| Crystal | Symmetry | Method | Remark | net magnetic moment [μB per formula unit] |
|---|---|---|---|---|
| NiCu₂V | No. 119 | TM | another spin order may be lower | 1.25 |